## trigonal Cs3KAu6S5 [P31m]
r²SCAN+rVV10 results
energy above hull: 15 meV/atom
cohesive energy: 3.49 eV/atom
density: 6.44 g/cm³
formation energy with spin-orbit coupling: -0.704 eV/atom

## monoclinic Ca5(BO3)3F [Cm]
r²SCAN results
gap slope with pressure: 56.9 meV/GPa
computed gap slope with log volume: -5.47 eV
computed least direct gap slope with log volume: -5.47 eV
hydrostatic bulk modulus: 96.0 GPa

## cubic lithium iodide
HSE06 results
computed least direct gap: 5.27 eV
expt.: band gap 6.0 eV

## orthorhombic BiCr2SbO8 [Cmmm]
r²SCAN+U shifted to the HSE06 gap results
computed onset above band gap: 0.54 eV
onset of direct absorption at 10 per μm: 3.08 eV
direct absorption at 589 nm: 0.13 per μm
efficiency of an ideal solar cell 0.5 μm thick by direct absorption: 12.3 %

## orthorhombic WCrB [Pnma]
r²SCAN results
states at Fermi level with spin-orbit coupling: 0.60 per eV per atom
cohesive energy with spin-orbit coupling: 6.04 eV/atom

## tetragonal CuPtNiGa [P4/nmm], on the lattice of PtAuNiGa
mBEEF results
density of states within about 0.2 eV of the Fermi level: 0.461 states/eV per atom

## AsNS2F6 [C2/m]
HSE06+D3(BJ) results
lowest optical phonon at the zone centre (negative if imaginary): 50.69 cm⁻¹

## pirquitasite (AZTS) [I-4]
r²SCAN results
highest polar longitudinal frequency: 362 cm-1

## cubic VAl28 [I-43m]
r²SCAN results
net moment: 0.00 μB per atom

## hexagonal Hf6NiGe2 [P-62m], +1% uniaxial strain along [0001]
PBEsol results
remark: without LO-TO splitting
top optical phonon: 221 cm⁻¹

## hexagonal Nd3AgSiS7 [P63]
r²SCAN results
highest polar longitudinal frequency: 565 cm-1

## LiCdRuF6 [P-31c]
r²SCAN results
electrons per atom (filled shells, Cd 4d): 10
band centre from the valence band top (filled shells, Cd 4d): -7.92 eV
electrons per atom (filled shells, Ru 4d): 6.0
band centre from the valence band top (filled shells, Ru 4d): -2.34 eV
electrons per atom (filled shells, F 2p): 5.7
band centre from the valence band top (filled shells, F 2p): -5.38 eV